Simulation summary

Pd3Ca7O12 (C2, monoclinic), gap: HSE06, wavelength: 190, period: 100, width: 30, height: 150 / Meep, on r²SCAN with the gap of HSE06 / extinction ratio of the wire grid at 190 nm 43.4 dB / pass-axis transmittance of the wire grid at 190 nm 26 %
Bi2SnLa5 (Pbam, orthorhombic), Sn-119 Mossbauer data / r²SCAN+rVV10 / isomeric shift of Sn referred to CaSnO3 or SnO2 2.05 mm/s / nuclear quadrupole splitting of Sn -0.93 mm/s / EFG Vzz (Sn) 10.9 ×10²¹ V/m² / tin electric field gradient (EFG) asymmetry parameter 0.44
Zn3Hg3SeS3Te2 (Cm, monoclinic) / HSE06 / E_f -0.47 eV atom⁻¹
phase III KNO3(11-20)/chalcopyrite AgAlTe2(101) stack / r²SCAN+rVV10 / ideal work of separation 0.357 J m⁻² / closest atomic contact across the interface 1.86 Å / interface dipole Δ -1.49 eV
SnBa2S3F2(111) surface (Pnma, orthorhombic), a half-occupied layer of S termination above a half-occupied layer of S, a half-occupied layer of Sn, a half-occupied layer of S and Sn / r2SCAN / surface energy 0.48 J m⁻²
Ni6SbSe2 (I4mm, tetragonal) / r²SCAN + spin-orbit coupling / spin magnetization 0.08 T
Sr6Br7Cl5 (Amm2, orthorhombic) / r²SCAN+rVV10 / calculated direct band gap 5.24 eV
PtRh2Ti3 (P4/mmm, tetragonal) / r2SCAN / intraband plasma frequency 4.11 eV / vF,rms 3.24 ×10⁵ m/s / resistivity–mean free path product (ρλ) 10.5 ×10⁻¹⁶ Ω m² / minimum unscreened plasma frequency 4.06 eV / largest principal value of ωp 4.19 eV / resistivity scaling figure of merit ρλ for the best axis 10.5 ×10⁻¹⁶ Ω m²
Sn2NpLi3S6 (C2/m, monoclinic) / r2SCAN / EFG Vzz (Sn) 0.90 ×10²¹ V/m² / tin electric field gradient (EFG) asymmetry parameter 0.39
Mg6ScCa5 (Immm, orthorhombic) / r2SCAN / average partial charge on calcium by Bader partitioning 1.20 e / average partial charge on scandium by Bader partitioning 0.68 e / average partial charge on magnesium by Bader partitioning -1.11 e
hexagonal La2O3 (P-3m1, trigonal), silicon–vacancy complex (Si_La–v_La) / PBE0 (remark: the host may rearrange around Si_La–v_La(+1); Si_La–v_La can rearrange into a lower defect; the host may rearrange around v_La(0)) / binding energy Eb (positive means attraction) for Si_La^{•} + v_La^{×} ⇌ (Si_La-v_La)^{•} 0.66 eV
RhMoTaTi (F-43m, cubic) / r2SCAN / optical reflectivity R at 450 nm 65 % / optical reflectivity R at 550 nm 66 % / optical reflectivity R at 633 nm 57 % / optical reflectivity R at 650 nm 57 %
Ba8PdO2 (C2/m), (110) surface, ending in Ba over Ba and O / r²SCAN+rVV10 / perpendicular relaxation of the outermost barium atoms away from the slab's central plane -0.11 Å
AlKF2Cl2 (P4/mmm, tetragonal) / PBEsol / volume per atom 18.1 A^3/atom
CaAuAs (P63mc) / PET-OMAD-S (machine-learned potential) / C44 25.43 GPa / Poisson's ratio (Voigt–Reuss–Hill average) 0.284 / longitudinal sound velocity vl (polycrystalline) 3.645 km s⁻¹ / polycrystalline transverse sound velocity 2.003 km s⁻¹ / elastic Debye temperature θD 238.1 K
hexagonal CaH2, hole-type charge carriers / HSE06 + spin-orbit coupling / Seebeck coefficient α for a doping density of 1e+18/cm³ at 600 K 476 μV/K / Seebeck coefficient α for a doping density of 1e+19/cm³ at 600 K 280 μV/K / Seebeck coefficient α for a doping density of 1e+20/cm³ at 600 K 106 μV/K
PtSeSO8 (Cm), +1.6% biaxial strain in the (010) plane / HSE06+BSE / energy of the first bright exciton 2.805 eV
C16H16N2O4S (P21, monoclinic) / r²SCAN+rVV10 / average Bader volume of C 10.6 Å^3 / average Bader volume of H 6.4 Å^3 / average Bader volume of O 17.2 Å^3 / average Bader volume of N 9.3 Å^3 / average Bader volume of S 5.5 Å^3
In4P6N12S (Cm, monoclinic) / HSE06 + spin-orbit coupling / ratio of electrical conductivity to relaxation time at 900 K without doping 0.00064 ×10¹⁸ per Ω m s
HfSc2N3 (I4/mmm, tetragonal) / r2SCAN / bulk modulus K 238 GPa
ordered Hf0.5Zr0.5Pd (Pmc21, orthorhombic) / r2SCAN / Hf 5d partial density of states at the Fermi level per eV per Hf atom 0.92 / Zr 4d partial density of states at the Fermi level per eV per Zr atom 1.08 / Pd 4d partial density of states at the Fermi level per eV per Pd atom 0.14
InCuLa (P-62m, hexagonal) / r2SCAN / E_f -0.46 eV atom⁻¹
CsNaSe (P4/nmm), neutral H interstitial, 24-atom cell / HSE06 / calculated width of the largest electronic gap close to EF 1.562 eV / calculated gap between the highest occupied and lowest unoccupied levels 1.562 eV / total magnetic moment per cell 1 μB / largest atomic spin magnetic moment 0.200 μB
Si(111)/HfSn interface / r²SCAN with HSE06 band edges (remark: this method failed its lab check) / n-type Schottky barrier 0.40 eV / p-type Schottky barrier 0.72 eV
LuZr3In2 (P-3m1) / r²SCAN-L / mean density of states in a window of roughly ±0.2 eV centred on EF 0.971 states/eV per atom
Au3AgCs4 (Im-3m, cubic) / r2SCAN / magnetic moment per atom 0.00 Bohr magnetons per atom
Ge2Si (I4/mmm), started as I4/mmm / AM05 / E_f 0.33 eV atom⁻¹
TlAl2Ir3Mn3Ta3 (Imm2, orthorhombic) / r2SCAN (remark: without LO-TO splitting) / top zone-centre optical mode 326 cm-1
Np2K2S5 (Cmce, orthorhombic) / HSE06 / calculated direct band gap 0.67 eV
β-Ga2O3, carbon–carbon complex (C_O–C_O) / HSE06 / (2+/+) CTL above the VBM 2.84 eV / (2+/+) CTL below the CBM 1.34 eV / (+/-) CTL above the VBM 2.92 eV / (+/-) CTL below the CBM 1.26 eV / (-/2-) CTL above the VBM 3.49 eV / (-/2-) CTL below the CBM 0.69 eV
PuPaRb2O6 (P4/mmm, tetragonal) / r2SCAN / E_f -3.04 eV atom⁻¹
orthorhombic BaSi2O5(100)/hexagonal PbI2(0001) [4H polytype] stack / r²SCAN+rVV10 / ideal work of separation 0.21 J m⁻² / closest atomic contact across the interface 3.31 Å / interface dipole Δ -0.19 eV